{"compound": "non-crystalline iron-niobium-boron (66 at.% Fe, 20 at.% Nb and 14 at.% B)", "method": "r2SCAN", "remark": "a learned potential made the glass; this method failed its lab check", "lattice component of the thermal conductivity at 300 K [W/(m K)]": 0.79}
{"compound": "non-crystalline iron-nickel-niobium (63 at.% Fe, 23 at.% Ni and 14 at.% Nb)", "method": "r2SCAN", "remark": "a learned potential made the glass; some cells are partly ordered; this method failed its lab check", "lattice component of the thermal conductivity at 300 K [W/(m K)]": 0.88}
{"compound": "non-crystalline cobalt-boron-phosphorus (66 at.% Co, 10 at.% B and 24 at.% P)", "method": "r2SCAN", "remark": "a learned potential made the glass; this method failed its lab check", "lattice component of the thermal conductivity at 300 K [W/(m K)]": 0.82}